{"formula": "orthorhombic KNbO3", "xc": "r²SCAN", "maximum first-shell bond length around oxygen [Å]": 1.994}
{"formula": "WInO4", "sg": "P21/c", "case": "-2.4% uniaxial strain along [100]", "xc": "r²SCAN", "maximum first-shell bond length around oxygen [Å]": 2.167, "mean transverse normal strain [%]": 0.822}